Gd11Y5O24 [C2]
functional: r2SCAN
single-crystal elastic constant C11: 228 GPa
single-crystal elastic constant C12: 109 GPa
single-crystal elastic constant C13: 92.0 GPa
single-crystal elastic constant C22: 210 GPa
single-crystal elastic constant C23: 110 GPa
single-crystal elastic constant C33: 229 GPa

tetragonal Sr3MnO5 [I4/mcm]
functional: r2SCAN+U
single-crystal elastic constant C11: 144 GPa
single-crystal elastic constant C12: 45.5 GPa
single-crystal elastic constant C13: 66.4 GPa
single-crystal elastic constant C33: 170 GPa
single-crystal elastic constant C44: 47.8 GPa
single-crystal elastic constant C66: 51.0 GPa

tetragonal Ag4ZrSe4 [I-42m]
functional: r2SCAN+rVV10
single-crystal elastic constant C11: 74.8 GPa
single-crystal elastic constant C12: 38.5 GPa
single-crystal elastic constant C13: 41.4 GPa
single-crystal elastic constant C33: 55.6 GPa
single-crystal elastic constant C44: 6.2 GPa
single-crystal elastic constant C66: 23.7 GPa

KAu(IO3)4 [P1]
functional: r2SCAN
single-crystal elastic constant C45: -1.4 GPa
single-crystal elastic constant C46: 0.0 GPa
single-crystal elastic constant C56: 1.3 GPa